First-principles data

With HSE06, we obtain for RbLiS [P4/nmm] a computed band gap of 4.0 eV.